Simulation summary

crystal & symmetry & theory & result \\
\hline
NiSi (nickel monosilicide) & No. 59 & SCAN+rVV10 & unit-cell volume (4 atoms) 44.62 Å³; volume per atom 11.16 Å³ \\
ordered Ca$_2$CdAs$_{0.5}$P$_{1.5}$ & No. 8 & DFT (r2SCAN) & unit cell volume 484.4 Å³; number of atoms in the cell 20; volume per atom 24.22 Å³ \\
In3P2As & Imm2 & PBE+D3 & volume of the unit cell (Z = 2) 324.2 Å³ \\
K2Sb2Si5O16 & P1 & DFT (r2SCAN) & unit cell volume 263.5 Å³; number of atoms in the cell 25; volume per atom 10.54 Å³ \\
ZnNi$_3$V$_2$ & No. 123 & DFT (r2SCAN) & unit cell volume 69.68 Å³; number of atoms in the cell 6 \\
fluorite-type CoSi2 & Fm-3m & DFT (r2SCAN) & unit cell volume (12 atoms) 150.0 Å³; volume per atom 12.50 Å³ \\
ordered Mg$_{0.5}$Hg$_{0.5}$Te$_{0.75}$Se$_{0.25}$ & No. 8 & SevenNet-0 (machine-learned potential) & conventional cell volume 538.9 Å³; number of atoms in the cell 16 \\
SnLiCo$_2$ & No. 225 & DFT (PBEsol) & unit-cell volume 200.5 Å³; number of atoms in the cell 16 \\
Li$_2$BeF$_4$ (lithium tetrafluoroberyllate) & No. 227 & DFT (PBE) & cell volume V (56 atoms) 486.1 Å³ \\
NaLiTiO3 & C2 & hybrid DFT (HSE06) & cell volume 242.2 Å³; number of formula units Z 4 \\
BiCa$_4$Te$_2$Br & No. 139 & MACE-MPA-0 (machine-learned potential) & unit cell volume (Z = 2) 526.4 Å³ \\
AuTiP & No. 156 & r²SCAN+rVV10 & conventional cell volume (Z = 2) 106.9 Å³; volume per atom 17.82 Å³ \\
ScGeO & No. 129 & DFT (r2SCAN) & unit cell volume (6 atoms) 85.65 Å³ \\
In$_7$P$_3$AsSb$_3$ & No. 160 & DFT (PBEsol) & cell volume V (hexagonal axes) 1243 Å³; number of formula units Z 3 \\
Hg$_5$CsCl$_{11}$ & No. 12 & r²SCAN+rVV10 & unit-cell volume 941.8 Å³; number of atoms in the cell 34 \\
tetrafluoromethane phase II & - & PBEsol+D3(BJ) & unit-cell volume 239.0 Å³; number of atoms in the cell 20 \\
Zr$_2$TiSi$_2$ & No. 127 & BLYP & unit cell volume (Z = 2) 184.3 Å³; volume per atom 18.43 Å³ \\
Hf$_3$S$_3$Se$_2$Te & No. 8 & rev-vdW-DF2 & volume of the unit cell 441.2 Å³; number of formula units Z 2; volume per atom 24.51 Å³ \\
Zr$_3$Y$_3$Sb$_2$As$_4$ & No. 2 & HSE12 & unit-cell volume 281.9 Å³; number of atoms in the cell 12 \\
PbSnSi$_2$O$_8$ & No. 65 & DFT (r2SCAN) & unit-cell volume (24 atoms) 246.4 Å³ \\
CsI (cesium iodide) & No. 225 & PET-OMAD-S (machine-learned potential) & unit cell volume 444.4 Å³; number of formula units Z 4; volume per atom 55.55 Å³ \\
Gd3Au3Bi4 & I-43d & r²SCAN+rVV10 & unit cell volume 1030 Å³; number of atoms in the cell 40 \\
NbF$_4$ (niobium tetrafluoride) & No. 139 & r²SCAN+rVV10 & cell volume V (10 atoms) 130.9 Å³ \\
GdNi & Cmcm & BEEF-vdW & conventional cell volume (Z = 4) 169.4 Å³; volume per atom 21.17 Å³ \\